DFT results

HSE06 predicts that La8AgSn2 (C2/m) has a density of states within about 0.4 eV of the Fermi energy of 0.865 states/eV per atom. r2SCAN predicts that sodium promethium chromium oxide (NaPmCr₂O₈) (I4̄m2) has an average net Bader charge per Na atom of 0.91 e, an average net Bader charge per Pm atom of 2.31 e, an average net Bader charge per Cr atom of 2.20 e and an average net Bader charge per O atom of -0.95 e.